DFT results

crystal, space group, theory, result
InTi₄N₃, P6₃/mmc, DFT-r2SCAN, unit cell volume 189.0 Å³; number of formula units Z 2; volume per atom 11.81 Å³
Bi₂Se₂Te, Pm, r2SCAN+D3(BJ), unit cell volume (Z = 2) 310.6 Å³; volume per atom 31.06 Å³
PdNiGe2, P21/m, DFT-PBEsol, unit cell volume 116.1 Å³; number of formula units Z 2
ZrNiZnAl, P3̄m1, DFT (LDA), unit cell volume (8 atoms) 119.3 Å³
Hf₄PSe₅, C2/m, DFT-r2SCAN, unit cell volume 449.4 Å³; number of atoms in the cell 20
CoNi2Ge4, C2/m, DFT-r2SCAN, unit cell volume (14 atoms) 196.1 Å³
TaAgAl, I4mm, DFT-PBEsol, unit cell volume 97.90 Å³; number of formula units Z 2
NeLaOBr, P4/nmm, r2SCAN+rVV10, unit cell volume 185.6 Å³; number of formula units Z 2
GeWO₅, I4mm, DFT-PBEsol, unit cell volume (Z = 2) 225.6 Å³; volume per atom 16.12 Å³
MnS₂, Pa3̄, DFT-PBEsol, unit cell volume (Z = 4) 160.7 Å³
La₄Cu₆MnS₁₀, P1̄, LAK, unit cell volume (Z = 1) 431.1 Å³
Th4IrAs3, P4/nmm, DFT-r2SCAN, unit cell volume (16 atoms) 428.2 Å³
Cd₂Hg₂ZnSe₅, Imm2, Stillinger-Weber (force field), unit cell volume (20 atoms) 535.9 Å³
Zn₃Al, Pm3̄m, DFT-r2SCAN, unit cell volume (Z = 1) 59.39 Å³
Cr₂B, C2/m, DFT-r2SCAN, unit cell volume (Z = 4) 112.0 Å³; volume per atom 9.330 Å³
ScMnNiRh, Pmmm, DFT-PBEsol, unit cell volume (Z = 1) 56.16 Å³
Ba₂CaB₆O₁₂, R3̄, DFT-HSE06, unit cell volume (hexagonal axes) 801.4 Å³; number of atoms in the cell 63; volume per atom 12.72 Å³
TiPd2, P6422, DFT-PBE, unit cell volume (9 atoms) 139.7 Å³; volume per atom 15.52 Å³
wurtzstannite Cu₂ZnSnSe₄, -, PET-MAD-S 1.6+D3(BJ) (machine-learned potential), unit cell volume 364.4 Å³; number of formula units Z 2
Cu₅MoO₄, P4/mmm, DFT-r2SCAN, unit cell volume (10 atoms) 126.8 Å³; volume per atom 12.68 Å³
Mg₂In, Pmmn, DFT (LDA), unit cell volume 134.3 Å³; number of formula units Z 2; volume per atom 22.38 Å³
Cd3HgS3Se, P3m1, Stillinger-Weber (force field), unit cell volume 204.8 Å³; number of formula units Z 1
C₁₂H₁₂BF₂N₃O, P1̄, r2SCAN+rVV10, unit cell volume (Z = 2) 558.6 Å³
CdHg₃S₄, P4̄3m, DFT-HSE06, unit cell volume 206.8 Å³; number of formula units Z 1